Computed values

## PdCoFeMn in P4mm, no. 99, (110) surface plane, slab thickness = 3.8 Å
DFT-HSE06 results
N(E) within ~0.2 eV of EF: 0.252 states/eV per atom
spin polarization around the Fermi energy: 0.06 %
highest spin magnetic moment among all atomic sites: 4.187 μ_B

## W2O11P2 in Pnma, no. 62, for T = 600 K
DFT-r2SCAN results
frequency at 50% cumulative lattice thermal conductivity: 60 cm⁻¹
frequency at 90% cumulative lattice thermal conductivity: 380 cm⁻¹

## Ni2Pt4Co3 in C2/m, no. 12
DFT-PBEsol results
average volume per atom: 12.7 Å^3/atom

## GdTl2LiCl6 in P-1, no. 2
r2SCAN+rVV10 results
Vzz at the Li nucleus: 0.035 ×10²¹ V/m²
asymmetry parameter η of the Li EFG tensor: 0.04
magnitude of CQ(Li): 0.034 MHz
position of the highest-frequency peak in the lithium NQR spectrum: 0.017 MHz
Vzz at the Tl nucleus: -6.29 ×10²¹ V/m²
asymmetry parameter η of the Tl EFG tensor: 0.03

## RbTl2F8 in C2/m
DFT-r2SCAN results
⟨V_Bader⟩(Rb): 23.8 Å^3
⟨V_Bader⟩(Tl): 13.8 Å^3
⟨V_Bader⟩(F): 13.6 Å^3

## SrSi2O5 in Cmce, no. 64
DFT-r2SCAN results
√⟨u_a²⟩ of O at 298 K: 0.066 Å
square root of the b-axis mean-square displacement of O at 298 K: 0.066 Å
root mean square atomic displacement (O, ∥ c, 298 K): 0.071 Å

## Zr2YF11 in Ibam, no. 72
DFT-r2SCAN results
√⟨u_a²⟩ of F at 298 K: 0.113 Å
square root of the b-axis mean-square displacement of F at 298 K: 0.123 Å
root mean square atomic displacement (F, ∥ c, 298 K): 0.159 Å

## BiZn2O2(PO4) in Pnma
DFT-r2SCAN results
highest lattice vibrational frequency: 1128 cm⁻¹
centroid of the phonon DOS: 390 cm⁻¹
Debye temperature from the mean phonon frequency: 749 K
widest phononic band gap: 289 cm⁻¹
ZPVE: 72.6 meV/atom
specific heat capacity at constant volume cV (T = 298 K): 0.394 kJ/(kg K)